Simulation summary

formula; symmetry; system; method; remark; S at carrier concentration 1e+18 cm⁻³ and T = 600 K [μV/K]; S at carrier concentration 1e+19 cm⁻³ and T = 600 K [μV/K]; S at carrier concentration 1e+20 cm⁻³ and T = 600 K [μV/K]; S at carrier concentration 1e+21 cm⁻³ and T = 600 K [μV/K]
Ba3Sc(CO3)F7; Cmcm; holes; r²SCAN + spin-orbit coupling; The holes are so heavy that they may hop rather than move in bands, which the calculation assumes; 783; 585; 386; 180